Simulation summary

r²SCAN run on La6NiGa2 in P-62m finished: energy above hull = 42 meV/atom, cohesive energy = 4.13 eV/atom, states at Fermi level = 0.89 per eV per atom, unenhanced Sommerfeld coefficient = 18.81 mJ/(mol K²), density = 6.63 g/cm³